Computed values

compound	space group	method	result
Sc$_4$Zn$_3$Al	R-3m	r2SCAN	resistivity from phonons at 300 K (in the basal plane) 26.63 μΩ cm; resistivity from phonons at 300 K (along c) 26.75 μΩ cm; electron-phonon coupling constant λ 0.254; electrons' mean free path at 300 K 6.117 nm
Mg$_3$AsN	P4/mbm	r2SCAN	energy above hull 0.0 meV/atom; cohesive energy 3.45 eV/atom; density 3.61 g/cm³
PbO$_2$	Pnma	vdW-DF-cx	density of states within about 0.4 eV of the Fermi level 0.546 states/eV per atom
Ba$_2$LaAg$_5$O$_6$	C2/m	r2SCAN	electrons per atom (filled shells, La 4f) 0.3; band centre from the valence band top (filled shells, La 4f) -1.28 eV; electrons per atom (filled shells, O 2p) 5.1; band centre from the valence band top (filled shells, O 2p) -1.97 eV